Simulation summary

At the PET-OMAD-S (machine-learned potential) level, ordered W0.75Mo0.25Ta2 (space group Immm, no. 71) (pressurized to 4 GPa) shows a volume of 16.5 Å³ per atom. At the r²SCAN level, NiPt (space group I4/mmm, no. 139) shows a volume of 13.1 Å³ per atom. According to MACE-MPA-0 (machine-learned potential), AgAlTe2O8 (space group C2/m) has a volume of 15.7 Å³ per atom. According to PET-MAD-S 1.6 (machine-learned potential), stannite copper magnesium tin sulfide has a volume of 20.7 Å³ per atom.